We ran DFT-r2SCAN on tetragonal MgHfIn$_{2}$ in P4/mmm, #123 and found that its energy above the ground-state hull is 6 meV/atom, its atomization energy per atom is 3.44 eV atom⁻¹, its electronic density of states at the Fermi level N(E$_{F}$) is 0.32 per eV per atom, its Sommerfeld constant without mass enhancement is 3.00 mJ/(mol K²), its ρ$_{calc}$ is 8.49 g/cm³ and its ΔH$_{f}$ (incl. SOC) is -0.223 eV atom⁻¹. We ran DFT-r2SCAN on monoclinic Ti$_{4}$Cr$_{2}$C$_{3}$P$_{3}$ in C2/c, #15 and found that its energy above the ground-state hull is 65 meV/atom, its atomization energy per atom is 5.73 eV atom⁻¹, its electronic density of states at the Fermi level N(E$_{F}$) is 0.42 per eV per atom, its Sommerfeld constant without mass enhancement is 11.8 mJ/(mol K²) and its ρ$_{calc}$ is 4.91 g/cm³. We ran DFT-r2SCAN on orthorhombic LaCrSi$_{2}$ in Cmcm, #63 and found that its energy above the ground-state hull is 0.0 meV/atom, its atomization energy per atom is 4.79 eV atom⁻¹, its electronic density of states at the Fermi level N(E$_{F}$) is 0.37 per eV per atom, its Sommerfeld constant without mass enhancement is 3.52 mJ/(mol K²) and its ρ$_{calc}$ is 5.19 g/cm³. When CaPd6Al12 in R-3m is calculated with DFT-r2SCAN, the energy above the ground-state hull is 103 meV/atom, the atomization energy per atom is 4.29 eV atom⁻¹, the electronic density of states at the Fermi level N(E$_{F}$) is 0.22 per eV per atom, the Sommerfeld constant without mass enhancement is 9.7 mJ/(mol K²) and the ρ$_{calc}$ is 5.16 g/cm³. When ZrTi2Pd4As4 in Pm is calculated with DFT-r2SCAN, the energy above the ground-state hull is 14 meV/atom, the atomization energy per atom is 4.70 eV atom⁻¹, the electronic density of states at the Fermi level N(E$_{F}$) is 0.17 per eV per atom, the Sommerfeld constant without mass enhancement is 4.5 mJ/(mol K²) and the ρ$_{calc}$ is 7.96 g/cm³. When monoclinic HfIrZn$_{11}$ in C2/m, #12 is calculated with DFT-r2SCAN, the energy above the ground-state hull is 72 meV/atom, the atomization energy per atom is 2.45 eV atom⁻¹, the electronic density of states at the Fermi level N(E$_{F}$) is 0.27 per eV per atom, the Sommerfeld constant without mass enhancement is 8.5 mJ/(mol K²), the ρ$_{calc}$ is 9.53 g/cm³ and the ΔH$_{f}$ (incl. SOC) is -0.162 eV atom⁻¹. We ran DFT-r2SCAN on Au5Si in P1 and found that its energy above the ground-state hull is 51 meV/atom, its atomization energy per atom is 3.59 eV atom⁻¹, its electronic density of states at the Fermi level N(E$_{F}$) is 0.23 per eV per atom, its Sommerfeld constant without mass enhancement is 3.24 mJ/(mol K²), its ρ$_{calc}$ is 15.1 g/cm³ and its ΔH$_{f}$ (incl. SOC) is 0.032 eV atom⁻¹. We ran DFT-r2SCAN on monoclinic Sr$_{3}$Cu$_{3}$Si in C2/m, #12 and found that its energy above the ground-state hull is 72 meV/atom, its atomization energy per atom is 3.27 eV atom⁻¹, its electronic density of states at the Fermi level N(E$_{F}$) is 0.46 per eV per atom, its Sommerfeld constant without mass enhancement is 7.63 mJ/(mol K²) and its ρ$_{calc}$ is 4.47 g/cm³. When Y6Sb2Te3S in C2/m is calculated with r2SCAN+rVV10, the energy above the ground-state hull is 34 meV/atom, the atomization energy per atom is 5.17 eV atom⁻¹, the electronic density of states at the Fermi level N(E$_{F}$) is 0.30 per eV per atom, the Sommerfeld constant without mass enhancement is 8.4 mJ/(mol K²), the ρ$_{calc}$ is 5.91 g/cm³ and the ΔH$_{f}$ (incl. SOC) is -1.641 eV atom⁻¹. We ran r2SCAN+rVV10 on tetragonal La$_{2}$Sc$_{2}$BiSb in I4mm, #107 and found that its energy above the ground-state hull is 7 meV/atom, its atomization energy per atom is 4.65 eV atom⁻¹, its electronic density of states at the Fermi level N(E$_{F}$) is 0.65 per eV per atom, its Sommerfeld constant without mass enhancement is 9.12 mJ/(mol K²), its ρ$_{calc}$ is 6.60 g/cm³ and its ΔH$_{f}$ (incl. SOC) is -0.939 eV atom⁻¹. We ran r2SCAN+rVV10 on monoclinic AgSe$_{2}$ in C2/m, #12 and found that its energy above the ground-state hull is 38 meV/atom, its atomization energy per atom is 2.91 eV atom⁻¹, its electronic density of states at the Fermi level N(E$_{F}$) is 0.17 per eV per atom, its Sommerfeld constant without mass enhancement is 1.17 mJ/(mol K²) and its ρ$_{calc}$ is 6.35 g/cm³. When tetragonal Ca$_{2}$NbIr$_{4}$Ge$_{3}$ in P-4m2, #115 is calculated with DFT-r2SCAN, the energy above the ground-state hull is 42 meV/atom, the atomization energy per atom is 5.77 eV atom⁻¹, the electronic density of states at the Fermi level N(E$_{F}$) is 0.67 per eV per atom, the Sommerfeld constant without mass enhancement is 15.8 mJ/(mol K²), the ρ$_{calc}$ is 10.5 g/cm³ and the ΔH$_{f}$ (incl. SOC) is -0.685 eV atom⁻¹. When SrPt2Zn5 in Immm is calculated with DFT-r2SCAN, the energy above the ground-state hull is 68 meV/atom, the atomization energy per atom is 3.07 eV atom⁻¹, the electronic density of states at the Fermi level N(E$_{F}$) is 0.42 per eV per atom, the Sommerfeld constant without mass enhancement is 7.92 mJ/(mol K²), the ρ$_{calc}$ is 8.96 g/cm³ and the ΔH$_{f}$ (incl. SOC) is -0.488 eV atom⁻¹. When hexagonal BaPd$_{2}$Si in P6$_{3}$/mmc, #194 is calculated with DFT-r2SCAN, the energy above the ground-state hull is 48 meV/atom, the atomization energy per atom is 4.43 eV atom⁻¹, the electronic density of states at the Fermi level N(E$_{F}$) is 0.57 per eV per atom, the Sommerfeld constant without mass enhancement is 5.32 mJ/(mol K²) and the ρ$_{calc}$ is 6.91 g/cm³. We ran DFT-r2SCAN on cubic Mo$_{3}$Ni$_{2}$N in P4$_{1}$32, #213 and found that its energy above the ground-state hull is 0.0 meV/atom, its atomization energy per atom is 5.44 eV atom⁻¹, its electronic density of states at the Fermi level N(E$_{F}$) is 0.39 per eV per atom, its Sommerfeld constant without mass enhancement is 5.52 mJ/(mol K²) and its ρ$_{calc}$ is 9.65 g/cm³. We ran DFT-r2SCAN on tetragonal CuAg$_{4}$Au$_{4}$ in I4/mmm, #139 and found that its energy above the ground-state hull is 30 meV/atom, its atomization energy per atom is 3.27 eV atom⁻¹, its electronic density of states at the Fermi level N(E$_{F}$) is 0.25 per eV per atom, its Sommerfeld constant without mass enhancement is 5.31 mJ/(mol K²), its ρ$_{calc}$ is 14.1 g/cm³ and its ΔH$_{f}$ (incl. SOC) is -0.043 eV atom⁻¹. We ran r2SCAN+U on monoclinic Sr$_{3}$FeSb$_{2}$O$_{9}$ in C2/m, #12 and found that its energy above the ground-state hull is 57 meV/atom, its electronic density of states at the Fermi level N(E$_{F}$) is 0.06 per eV per atom, its Sommerfeld constant without mass enhancement is 2.0 mJ/(mol K²), its ρ$_{calc}$ is 6.01 g/cm³ and its ΔH$_{f}$ (incl. SOC) is -2.384 eV atom⁻¹. We ran DFT-r2SCAN on tetragonal Fe$_{2}$RhPd in P4/mmm, #123 and found that its energy above the ground-state hull is 67 meV/atom, its atomization energy per atom is 4.85 eV atom⁻¹, its electronic density of states at the Fermi level N(E$_{F}$) is 0.77 per eV per atom, its Sommerfeld constant without mass enhancement is 7.24 mJ/(mol K²) and its ρ$_{calc}$ is 9.78 g/cm³. When monoclinic HfZrTiPd$_{4}$As$_{4}$ in Pm, #6 is calculated with DFT-r2SCAN, the energy above the ground-state hull is 7 meV/atom, the atomization energy per atom is 4.90 eV atom⁻¹, the electronic density of states at the Fermi level N(E$_{F}$) is 0.10 per eV per atom, the Sommerfeld constant without mass enhancement is 2.6 mJ/(mol K²), the ρ$_{calc}$ is 8.97 g/cm³ and the ΔH$_{f}$ (incl. SOC) is -0.843 eV atom⁻¹. When tetragonal Ni$_{2}$Pt$_{6}$Ga in P4$_{2}$/mnm, #136 is calculated with DFT-r2SCAN, the energy above the ground-state hull is 18 meV/atom, the atomization energy per atom is 5.40 eV atom⁻¹, the electronic density of states at the Fermi level N(E$_{F}$) is 0.68 per eV per atom, the Sommerfeld constant without mass enhancement is 14.49 mJ/(mol K²), the ρ$_{calc}$ is 17.71 g/cm³ and the ΔH$_{f}$ (incl. SOC) is -0.249 eV atom⁻¹. When Sc4BCl6 in Pbam is calculated with DFT-r2SCAN, the energy above the ground-state hull is 0.0 meV/atom, the atomization energy per atom is 4.77 eV atom⁻¹, the electronic density of states at the Fermi level N(E$_{F}$) is 0.37 per eV per atom, the Sommerfeld constant without mass enhancement is 9.6 mJ/(mol K²) and the ρ$_{calc}$ is 2.55 g/cm³. We ran r2SCAN+rVV10 on Th2PCl2 in P-3m1 and found that its energy above the ground-state hull is 0.0 meV/atom, its atomization energy per atom is 5.81 eV atom⁻¹, its electronic density of states at the Fermi level N(E$_{F}$) is 0.34 per eV per atom, its Sommerfeld constant without mass enhancement is 4.00 mJ/(mol K²), its ρ$_{calc}$ is 6.99 g/cm³ and its ΔH$_{f}$ (incl. SOC) is -2.026 eV atom⁻¹. When tetragonal La$_{2}$Ni$_{4}$InSn$_{3}$ in P-4m2, #115 is calculated with DFT-r2SCAN, the energy above the ground-state hull is 0.0 meV/atom, the atomization energy per atom is 4.41 eV atom⁻¹, the electronic density of states at the Fermi level N(E$_{F}$) is 0.70 per eV per atom, the Sommerfeld constant without mass enhancement is 16.5 mJ/(mol K²), the ρ$_{calc}$ is 8.03 g/cm³ and the ΔH$_{f}$ (incl. SOC) is -0.547 eV atom⁻¹. When orthorhombic IrCu$_{4}$Zn in Cmmm, #65 is calculated with DFT-r2SCAN, the energy above the ground-state hull is 44 meV/atom, the atomization energy per atom is 4.06 eV atom⁻¹, the electronic density of states at the Fermi level N(E$_{F}$) is 0.37 per eV per atom, the Sommerfeld constant without mass enhancement is 5.28 mJ/(mol K²), the ρ$_{calc}$ is 11.55 g/cm³ and the ΔH$_{f}$ (incl. SOC) is -0.033 eV atom⁻¹. We ran DFT-r2SCAN on Sr2Zn3AlSi4 in P-4m2 and found that its energy above the ground-state hull is 48 meV/atom, its atomization energy per atom is 3.34 eV atom⁻¹, its electronic density of states at the Fermi level N(E$_{F}$) is 0.16 per eV per atom, its Sommerfeld constant without mass enhancement is 3.7 mJ/(mol K²) and its ρ$_{calc}$ is 4.37 g/cm³. We ran DFT-r2SCAN on orthorhombic CaAgAl$_{3}$ in Cmcm, #63 and found that its energy above the ground-state hull is 3 meV/atom, its atomization energy per atom is 3.44 eV atom⁻¹, its electronic density of states at the Fermi level N(E$_{F}$) is 0.33 per eV per atom, its Sommerfeld constant without mass enhancement is 3.90 mJ/(mol K²) and its ρ$_{calc}$ is 3.72 g/cm³. When monoclinic Ca$_{4}$Cu in C2/m, #12 is calculated with DFT-r2SCAN, the energy above the ground-state hull is 48 meV/atom, the atomization energy per atom is 2.45 eV atom⁻¹, the electronic density of states at the Fermi level N(E$_{F}$) is 0.81 per eV per atom, the Sommerfeld constant without mass enhancement is 9.60 mJ/(mol K²) and the ρ$_{calc}$ is 2.13 g/cm³. We ran DFT-r2SCAN on rhombohedral LaY$_{2}$Ag$_{2}$Al$_{7}$ in R-3m, #166 and found that its energy above the ground-state hull is 0.0 meV/atom, its atomization energy per atom is 4.11 eV atom⁻¹, its electronic density of states at the Fermi level N(E$_{F}$) is 0.39 per eV per atom, its Sommerfeld constant without mass enhancement is 10.9 mJ/(mol K²) and its ρ$_{calc}$ is 5.01 g/cm³. When tetragonal Sc$_{3}$Al$_{2}$ in P4$_{2}$/mnm, #136 is calculated with DFT-r2SCAN, the energy above the ground-state hull is 32 meV/atom, the atomization energy per atom is 4.24 eV atom⁻¹, the electronic density of states at the Fermi level N(E$_{F}$) is 0.70 per eV per atom, the Sommerfeld constant without mass enhancement is 8.25 mJ/(mol K²) and the ρ$_{calc}$ is 2.96 g/cm³. When Mg2ZrFe9 in R-3m is calculated with DFT-r2SCAN, the energy above the ground-state hull is 127 meV/atom, the atomization energy per atom is 4.19 eV atom⁻¹, the electronic density of states at the Fermi level N(E$_{F}$) is 0.62 per eV per atom, the Sommerfeld constant without mass enhancement is 17.6 mJ/(mol K²) and the ρ$_{calc}$ is 6.31 g/cm³. We ran DFT-r2SCAN on CoNi2Ir in Cm and found that its energy above the ground-state hull is 48 meV/atom, its atomization energy per atom is 5.26 eV atom⁻¹, its electronic density of states at the Fermi level N(E$_{F}$) is 1.07 per eV per atom, its Sommerfeld constant without mass enhancement is 10.04 mJ/(mol K²), its ρ$_{calc}$ is 13.04 g/cm³ and its ΔH$_{f}$ (incl. SOC) is 0.017 eV atom⁻¹. When orthorhombic MnNiRhPt in Pmmm, #47 is calculated with DFT-r2SCAN, the energy above the ground-state hull is 50 meV/atom, the atomization energy per atom is 5.08 eV atom⁻¹, the electronic density of states at the Fermi level N(E$_{F}$) is 0.69 per eV per atom, the Sommerfeld constant without mass enhancement is 6.56 mJ/(mol K²), the ρ$_{calc}$ is 12.74 g/cm³ and the ΔH$_{f}$ (incl. SOC) is -0.326 eV atom⁻¹.